Computed values

NbSBr in R3m, (11-20) surface
functional: the study of adsorption in HSE06 (starting from r2SCAN's structures)
CO adsorption energy (HSE06): -0.89 eV